First-principles data

* NaSbCl2F4 (P4_2/m, no. 84): DFT (r2SCAN) magnitude of C$_Q$(Sb) 92.6 MHz, highest zero-field quadrupole resonance frequency of the Sb nuclei 27.7 MHz, electric field gradient V$_{zz}$ at Cl 24.5 ×10²¹ V/m², EFG asymmetry parameter η at the Cl site 0.00, magnitude of C$_Q$(Cl) 48.3 MHz, highest zero-field quadrupole resonance frequency of the Cl nuclei 24.2 MHz